Simulation summary

Formula & Symmetry & Method & Result \\
\hline
Ti3RuSe6 & R-3, #148 & r2SCAN meta-GGA & site-resolved magnetic moment (Ru) 0.10 Bohr magnetons \\
LaYAl2 & Amm2, #38 & r2SCAN meta-GGA & site-resolved magnetic moment (La) 0.05 Bohr magnetons; site-resolved magnetic moment (Y) 0.06 Bohr magnetons \\
Mn3Cr2Te8 & P-3m1, #164 & r2SCAN+rVV10 & site-resolved magnetic moment (Mn) 3.94 Bohr magnetons \\
CsTl2MnI8 & P2/m & r2SCAN+U+rVV10 & site-resolved magnetic moment (Mn) 4.52 Bohr magnetons \\
Y2Sc3Pt2 & C2/m, #12 & r2SCAN meta-GGA & site-resolved magnetic moment (Y) 0.17 Bohr magnetons; site-resolved magnetic moment (Pt) 0.04 Bohr magnetons \\
La3Fe2Ge2N3 & I4/mmm & r2SCAN meta-GGA & site-resolved magnetic moment (Fe) 2.48 Bohr magnetons; site-resolved magnetic moment (Ge) -0.04 Bohr magnetons \\
BaMn3Cr4O12 & Im-3, #204 & r2SCAN+U & site-resolved magnetic moment (Mn) 3.43 Bohr magnetons; site-resolved magnetic moment (Cr) 2.33 Bohr magnetons \\
Sr7CaMnFe7O24 & R3m, #160 & r2SCAN+U & site-resolved magnetic moment (Mn) 2.85 Bohr magnetons \\